Ba2O8V3Y [Pmmm]
functional: r²SCAN+U
energy above the hull (EAH): 38 meV atom⁻¹
Fermi-level density of states: 0.08 per eV per atom
bare electronic specific heat coefficient γ: 2.5 mJ/(mol K²)
crystallographic density D_x: 5.86 g/cm3